Simulation summary

| compound | symmetry | method | result |
|---|---|---|---|
| NaF2H | R-3m, No. 166 | PET-MAD-S 1.6 (machine-learned potential) | unit-cell volume (hexagonal axes) 140.0 Å³; number of atoms in the cell 12; volume per atom 11.66 Å³ |
| NbSn3Se8 | P2/m, No. 10 | HSE06+D3(BJ) | unit-cell volume (Z = 1) 286.0 Å³ |